Calculated properties

r2SCAN meta-GGA predicts that ZnBe4Te5 in P3m1 has a volume of the conventional unit cell of 238.0 Å³, a number of formula units Z of 1 and a volume per atom of 23.80 Å³.
GGA-PBEsol gives Ga2Al4AsBi5 in P3m1 a volume of the conventional unit cell of 363.5 Å³ and a number of formula units Z of 1.
r2SCAN meta-GGA predicts that ScNb(BO3)2 in R-3 has a volume of the conventional unit cell (hexagonal axes) of 307.2 Å³ and a number of formula units Z of 3.
r2SCAN meta-GGA predicts that CuZr2O5 in I4/m has a volume of the conventional unit cell of 350.7 Å³ and a number of formula units Z of 4.
r2SCAN meta-GGA gives Ni2CuGa in I4/mmm a volume of the conventional unit cell of 90.56 Å³ and a number of formula units Z of 2.
r2SCAN+D3(BJ)-ATM predicts that C6N12O16 in P21/c has a volume of the conventional unit cell of 801.2 Å³ and a number of atoms in the cell of 68.
HSE06 hybrid DFT gives MgCd8 in I4/mmm a volume of the conventional unit cell of 397.5 Å³ and a number of atoms in the cell of 18.
r2SCAN meta-GGA predicts that TlAuF4 in P4/mbm has a volume of the conventional unit cell (12 atoms) of 220.7 Å³.